[PET-MAD-S 1.6 (machine-learned potential)] ScWMo4 in C2/m: lowest ω_opt(Γ) (< 0 if imaginary) = 115.1 cm-1
[hybrid DFT (HSE06)] a-Al25Si12.5O62.5 (at.%), tungsten substituting for aluminum (WAl), averaged over sites (remark: this method missed its lab check; a learned potential made the glass; HSE06 spreads holes too much in silica): vertical transition level (+2 → +1) relative to the valence band maximum = 3.94 eV, vertical charge transition level below the CBM, charge +2 to +1 = 1.80 eV, vertical transition level (+1 → +2) relative to the valence band maximum = 1.04 eV, vertical charge transition level below the CBM, charge +1 to +2 = 4.70 eV, vertical transition level (+1 → 0) relative to the valence band maximum = 5.28 eV, vertical charge transition level below the CBM, charge +1 to 0 = 0.46 eV
[DFT (r2SCAN)] Ca2Au5Sn in I4mm: average QTAIM charge of Ca = 1.47 e, average QTAIM charge of Au = -0.69 e, average QTAIM charge of Sn = 0.54 e
[r2SCAN with HSE06 band edges] orthorhombic lanthanum tantalate, hydrogen in an interstitial position (H(i)), in the growth limit that most favours this defect (remark: The perfect crystal gains by a distortion that a defect or a carrier set off in another calculation, so it is probably unstable at 0 K, and these numbers are for the undistorted form): formation energy in the +1 charge state with the Fermi level at the valence band maximum = -2.08 eV, formation energy in the -1 charge state with the Fermi level at the valence band maximum = 5.50 eV
[DFT (r2SCAN)] alpha-Zr2O(PO4)2 in C2/m, at 600 K: a-axis lattice thermal conductivity = 2.2 W/(m K), phonon thermal conductivity along b = 3.4 W/(m K), lattice thermal conductivity along [001] = 1.6 W/(m K)
[DFT (r2SCAN)] LiAlF4 in C2/c: ΔEf = -3.64 eV atom⁻¹
[DFT (r2SCAN)] scandium monotelluride (ScTe) in P63/mmc, (10-10) surface plane: vacuum work function = 3.48 eV
[DFT-PBEsol] Sn2S2SeTe in P21/m: theoretical density = 5.423 g/cm^3, mean nearest-neighbour distance = 2.660 Å, a-axis length = 6.248 Å, lattice parameter b = 3.780 Å, unit-cell parameter c = 13.18 Å, lattice angle β of the conventional cell = 91.44 deg
[r2SCAN shifted to the HSE06 gap] AgBiOF2 in Cmcm: zero-frequency electronic refractive index = 2.02, high-frequency dielectric constant ε∞ = 4.09, refractive index at 589 nm = 2.09, long-wavelength refractive-index anisotropy = 0.145, birefringence at a wavelength of 589 nm = 0.174, direct absorption onset at α = 1 μm⁻¹ = 3.23 eV
[DFT (r2SCAN)] Ti3Ta2Mn3 in Immm: EFG tensor eigenvalue Vzz for Ta = 7.31 ×10²¹ V/m², EFG asymmetry parameter η at the Ta site = 0.90, modulus of the tantalum nuclear quadrupole coupling e²Qq/h = 560 MHz, highest pure quadrupole resonance frequency of tantalum = 110 MHz
[rVV10] HfZr4S3Se7 in P3m1 (remark: without LO-TO splitting): ω_max(Γ) = 305 cm-1
[r2SCAN+rVV10] film of In(101) on MgSiN2(010) (remark: this method failed its lab check): interface separation energy = 0.94 J m-2, work of adhesion (capped at twice the metal surface energy) = 0.94 J m-2